NbCoPtAl (F222) by DFT-LDA (remark: another spin order may be lower) => total spin moment 0.96 μB per formula unit
C22H22MnN8O6S2 (P-1) by r2SCAN+rVV10 => magnetic moment per formula unit 5.00 μB
MnFePd3Ni3 (Pmm2) by DFT (PBEsol) (remark: another spin order may be lower) => net magnetic moment 9.61 μB per formula unit
AgMn6Ni (P4/mmm, tetragonal) by DFT (PBEsol) (remark: doubtful; another spin order may be lower) => total spin moment 3.20 μB per formula unit
CuFeLa2O6 (P21/c, monoclinic) by hybrid DFT (HSE06) => total magnetic moment 3.0 μB/formula unit
B3WZr2 (Cmcm, orthorhombic) by DFT (PBE) => net moment 0.00 μB/formula unit
AlGeHRa (P3m1, trigonal) by r2SCANh => magnetic moment 0.00 μB/formula unit
Rb2ZrF6 (Fm-3m) by DFT (r2SCAN) => total spin moment 0.00 μB per formula unit